r2SCAN gives orthorhombic AgFrF4 (space group Immm, No. 71) an electron effective mass m* of 3.40 m_0.
r2SCAN gives monoclinic ZrYF7 (space group P2_1, No. 4) an electron effective mass m* of 3.50 m_0.
r²SCAN+D3(BJ) gives orthorhombic CuC2N3 (space group Cmcm, No. 63) (uniaxial [001] strain of -2%) an electron effective mass m* of 0.38 m_0.
BEEF-vdW predicts that monoclinic AlAgSeSO8 (space group C2/m, No. 12) (C2/m-ordered, unlike-pair fraction 100%) has an electron effective mass m* of 0.60 m_0.
r²SCAN+rVV10 gives AsS (space group P212121) an electron effective mass m* of 0.97 m_0.
r²SCAN+rVV10 predicts that rhombohedral HgRaO2 (space group R-3m, No. 166) has an electron effective mass m* of 0.54 m_0.
r²SCAN+rVV10 predicts that monoclinic AgLaBaTe3 (space group P2_1/m, No. 11) has an electron effective mass m* of 0.51 m_0.
PBEsol gives Sn2PbTeO4Br2 (space group Amm2) an electron effective mass m* of 0.46 m_0.
r2SCAN gives rhombohedral IrBi6O12 (space group R-3, No. 148) an electron effective mass m* of 5.90 m_0.
r²SCAN+U gives Ruddlesden–Popper FeSr2O3F an electron effective mass m* of 25.00 m_0.
r²SCAN+rVV10 gives cubic DyKFr2Cl6 (space group Fm-3m, No. 225) an electron effective mass m* of 0.41 m_0.
r2SCAN predicts that monoclinic BiCs2SbTe4 (space group Pm, No. 6) (SL with (m, n) = (1, 1)) has an electron effective mass m* of 0.17 m_0.
LDA gives CaFAt (space group P4/nmm) an electron effective mass m* of 0.23 m_0.
PBEsol predicts that cubic KRbCsSb (space group F-43m, No. 216) has an electron effective mass m* of 0.13 m_0.
SG4 predicts that orthorhombic Be2Cd3Se5 (space group Imm2, No. 44) has an electron effective mass m* of 0.13 m_0.
r²SCAN+rVV10 predicts that monoclinic C10H8HgI2N2S2 (space group C2/c, No. 15) has an electron effective mass m* of 2.50 m_0.
r²SCAN+rVV10 gives triclinic CrO2F4 (space group P-1, No. 2) an electron effective mass m* of 11.00 m_0.
r²SCAN+U predicts that monoclinic Mo2MgBa3O9 (space group C2, No. 5) has an electron effective mass m* of 1.80 m_0.
r²SCAN+rVV10 predicts that orthorhombic GaLi3Cs2Se4 (space group Ibam, No. 72) has an electron effective mass m* of 0.48 m_0.
r²SCAN+rVV10 predicts that trigonal ZrUAcS6 (space group P-31c, No. 163) has an electron effective mass m* of 7.00 m_0.
r²SCAN+U+rVV10 predicts that Cr2VI6 (space group C2/m) has an electron effective mass m* of 1.40 m_0.
r2SCAN predicts that orthorhombic AlLiNa2P2 (space group Cmce, No. 64) has an electron effective mass m* of 0.64 m_0.
r2SCAN gives triclinic KHTeO3 (space group P-1, No. 2) an electron effective mass m* of 1.20 m_0.
TASK predicts that WMoAs2Br2 (space group P3m1) (-1% biaxial strain in the (0001) plane) has an electron effective mass m* of 0.54 m_0.